| Formula | Space group | System | Theory | Remark | Result |
|---|---|---|---|---|---|
| AgAl4 | No. 139 | substitutional Li impurity at the Ag site, substitution level 1/5 | r²SCAN+rVV10 | doubtful | DOS within ~0.4 eV of EF 0.314 states/eV per atom |
| D022 TaAl3 | - | substitutional Li impurity at the Al site (site 1 of 2), substitution level 1/27 | HSE06 | - | DOS within ~0.4 eV of EF 0.197 states/eV per atom |
| Fe13Co2Ni | No. 123 | substitutional Mn impurity at the Co site (site 1 of 2), substitution level 1/4 | r²SCAN+rVV10 | - | DOS within ~0.4 eV of EF 0.514 states/eV per atom; spin polarisation near the Fermi level -47.07 %; M_tot per cell 80.35 Bohr magnetons; largest local spin magnetic moment μ_spin 3.365 Bohr magnetons |
| ordered Ta0.5Nb0.5Ru2 | No. 164 | - | HISS | - | DOS within ~0.4 eV of EF 0.752 states/eV per atom |
| Cu2MnZrO4 | No. 38 | - | PBEsol | - | DOS within ~0.4 eV of EF 0.324 states/eV per atom; maximum zone-centre vibrational frequency of the computational cell 611.4 cm^-1 |
| Ba3Al5 | P63/mmc | neutral Al vacancy (10-fold site), 32-atom cell | r2SCAN | - | DOS within ~0.4 eV of EF 0.455 states/eV per atom |
| CdSc2In | C2/m | - | GAM | - | DOS within ~0.4 eV of EF 0.828 states/eV per atom |
| Ti2InN | No. 12 | - | LDA | - | DOS within ~0.4 eV of EF 0.586 states/eV per atom |
| Ir3Cu | No. 123 | substitutional Rh impurity at the Ir site (next to 12 Ir), 16.7% Rh-doped | r2SCAN | - | DOS within ~0.4 eV of EF 0.879 states/eV per atom |
| YbFe2Ge2 | No. 139 | FM | r²SCAN+rVV10 | - | DOS within ~0.4 eV of EF 2.187 states/eV per atom; spin polarisation near the Fermi level 21.23 %; largest local spin magnetic moment μ_spin 2.709 Bohr magnetons |
| Pd2F5 | No. 2 | substitutional Cl impurity at the F site (site 2 of 3), substitution level 1/20 | r2SCAN | - | DOS within ~0.4 eV of EF 0.453 states/eV per atom |
| Ba4CuAu2 | No. 12 | - | HISS | - | DOS within ~0.4 eV of EF 0.642 states/eV per atom |
| FeBi2 | No. 140 | substitutional Sn impurity at the Bi site, substitution level 1/16 | PBEsol | - | DOS within ~0.4 eV of EF 0.910 states/eV per atom; spin polarisation near the Fermi level -53.84 %; largest local spin magnetic moment μ_spin 2.467 Bohr magnetons |
| Nb2C | No. 62 | substitutional Bi impurity at the Nb site (site 2 of 2), substitution level 1/16 | HISS | - | DOS within ~0.4 eV of EF 0.267 states/eV per atom |
| Hf4Zr4CN7 | No. 8 | - | r2SCAN | - | DOS within ~0.4 eV of EF 0.287 states/eV per atom |
| TiCu2Al | No. 225 | substitutional Cd impurity at the Al site, substitution level 1/8 | HSE06 | - | DOS within ~0.4 eV of EF 0.309 states/eV per atom |